1. orthorhombic ZrCoGe [Pnma, no. 62], (010) surface plane, 9.7 Å film: r2SCAN+rVV10 density of states within about 0.2 eV of the Fermi level 0.791 states/eV per atom